formula, functional, remark, result
R-3m Ti5Al2C3(0001) on Pnnm FeSe2(010), r²SCAN+rVV10, this method failed a lab check: work of separation, work of separation W_sep 3.08 J m⁻²
"SrF2(110)/ZnSnAs2(100) interface, lattice match 2", r²SCAN+rVV10, -, work of separation W_sep 0.520 J m⁻²; d_min (film–substrate) 2.19 Å; potential step due to the interface dipole -1.88 eV
Y2C3(100)/CaAg(001) interface, r²SCAN+rVV10, -, work of separation W_sep 1.63 J m⁻²; d_min (film–substrate) 2.40 Å; contact potential difference (CPD) -0.35 eV
F-43m BeS(100) on P2/c ZnWO4(010), r²SCAN+rVV10, -, work of separation W_sep 1.52 J m⁻²; d_min (film–substrate) 1.70 Å; potential step due to the interface dipole 0.73 eV
ZrSi2(010)/HoAuSn(110) interface, r²SCAN+rVV10, this method failed a lab check: work of separation, work of separation W_sep 2.53 J m⁻²
"ZnSnAs2(100)/monoclinic Ga2O3(100) interface, lattice match 2", r²SCAN+rVV10, -, work of separation W_sep 0.575 J m⁻²; d_min (film–substrate) 2.10 Å; potential step due to the interface dipole -0.364 eV
Pt5Se4(001)/V3B4(001) interface, r²SCAN+rVV10, -, work of separation W_sep 2.83 J m⁻²; d_min (film–substrate) 2.37 Å; contact potential difference (CPD) 1.24 eV
Co2FeAl(100)/LaOCl(001) interface, r²SCAN+rVV10, this method failed a lab check: work of separation, work of separation W_sep 0.630 J m⁻²
CaAg(001)/BaNbO3(100) interface, r²SCAN+rVV10, -, work of separation W_sep 1.68 J m⁻²; d_min (film–substrate) 2.38 Å; contact potential difference (CPD) 0.657 eV
4H SiC(10-10) on Fd-3m MgRh2O4(111), r²SCAN+rVV10, -, work of separation W_sep 3.67 J m⁻²; d_min (film–substrate) 1.72 Å; potential step due to the interface dipole 2.77 eV
La2O2S(01-11)/MgTe(11-20) interface, r²SCAN+rVV10, -, work of separation W_sep 0.550 J m⁻²; d_min (film–substrate) 1.95 Å; potential step due to the interface dipole -1.46 eV
cubic CdS(110)/AgLaOS(102) interface, r²SCAN+rVV10, -, work of separation W_sep 0.81 J m⁻²; d_min (film–substrate) 2.25 Å; potential step due to the interface dipole 0.97 eV
NdGa2(10-11)/Sr2PdO3(001) interface, r²SCAN+rVV10, this method failed a lab check: work of separation, work of separation W_sep 1.09 J m⁻²
"BeS(111)A/Al5C3N(0001) interface, lattice match 2", r²SCAN+rVV10, -, work of separation W_sep 1.72 J m⁻²; d_min (film–substrate) 1.90 Å; potential step due to the interface dipole 0.856 eV
RhSi(111)/SrAg5(0001) interface, r²SCAN+rVV10, -, work of separation W_sep 2.44 J m⁻²; d_min (film–substrate) 2.52 Å; contact potential difference (CPD) 1.34 eV
HoTl(110)/cubic ZnS(110) interface, r²SCAN+rVV10, this method failed a lab check: work of separation, work of separation W_sep 1.59 J m⁻²